Calculated properties

According to r2SCAN+rVV10, Ba2IrSi in R3m has an ε1 at 633 nm of -1.9 and an imaginary part of the dielectric function at 633 nm of 11. According to hybrid DFT (HSE06), the (O_P + Mg_In) complex in InP has an Eb (Fermi level at the valence band maximum, positive if bound) of 0.91 eV, an Eb (Fermi level in the middle of the gap, positive if bound) of 0.91 eV, an Eb (Fermi level at the conduction band minimum, positive if bound) of 0.70 eV and an Eb (neutral defects, positive if bound) of 2.05 eV. According to DFT (r2SCAN), YAu4 in I4/m has an elastic constant C16 of -7.6 GPa. At the r2SCAN+U level, BaCrF4 in C2/m shows a distance to the convex hull of 75 meV atom⁻¹ and a mass density of 4.18 g/cm^3. At the DFT (r2SCAN) level, Hf2Ni9As in P4/mmm shows a L* value of 80, a CIE a* of 2, a CIELAB b* of 5 and a metric chroma C*ab of 5. According to r2SCAN+rVV10, In2SnI2Cl2 in Immm has a computed min. direct gap of 1.66 eV and a computed electronic band gap Eg with SOC included of 1.49 eV. At the DFT (r2SCAN) level, Cu2Al2TeSe3 in C2 shows a mass density of 4.93 g/cm^3, a ΔE vs. competing phases of 16 meV atom⁻¹ and an atomisation energy per atom of 3.76 eV per atom. At the DFT (r2SCAN) level, CuGaGe13Si17 in Pm shows an average Cu Bader charge of -0.31 e, an average Ga Bader charge of 0.36 e, an average Ge Bader charge of -0.21 e and an average Si Bader charge of 0.16 e.